Computed values

spinel Cl₄Li₂Mn, double counting: following, kelvin: 600 / PBEsol+DMFT at 600 K / smaller of the magnetic-ion shares of the valence and conduction band edge states in DMFT, taken as 0 when no gap exists or a wide band sets it: 49 % / average long-lived magnetic moment of the Mn atoms from DMFT: 4.8 μB
AlBe₈Mo₃ [#160] / PBEsol+DMFT at 600 K with a fixed double counting / smaller of the magnetic-ion shares of the valence and conduction band edge states in DMFT, taken as 0 when no gap exists or a wide band sets it: 0.0 %